DFT results

Formula & Space group & Theory & Magnetic moment [μB per atom] \\
\hline
monoclinic PtBi$_{2}$LiO$_{6}$ & #14 & r2SCAN meta-GGA & 0.06 \\
orthorhombic Pt$_{2}$Ni & #63 & r2SCAN meta-GGA & 0.50 \\
triclinic CrCoF$_{7}$ & #1 & r2SCAN+U+rVV10 & 0.00 \\
orthorhombic Ti$_{2}$HgCaO$_{6}$ & #63 & r2SCANh & 0.00 \\
Ti5PdZn4 & Pmmm & r2SCAN meta-GGA & 0.00 \\
Zr5Al2C3 & R-3m & r2SCAN meta-GGA & 0.00 \\
monoclinic Fe$_{2}$As$_{3}$S & #6 & r2SCAN meta-GGA & 0.03 \\
monoclinic SnSc$_{2}$Se$_{5}$ & #15 & r2SCAN+rVV10 & 0.00 \\
cubic ThPd$_{3}$S$_{4}$ & #223 & r2SCAN meta-GGA & 0.00 \\
rhombohedral Cd$_{3}$Ag$_{6}$As$_{4}$Se$_{9}$S$_{3}$ & #146 & r2SCAN meta-GGA & 0.00 \\
monoclinic Ni$_{2}$Ag$_{5}$F$_{12}$ & #12 & r2SCAN+U & 0.16 \\